According to DFT-HSE06, Zr4Ga2BC in P2/m (remark: doubtful: it includes the strain energy of another functional's geometry) has a mixing energy relative to Zr2GaC and Zr2GaB in the R-3m structure of -2.575 meV per atom.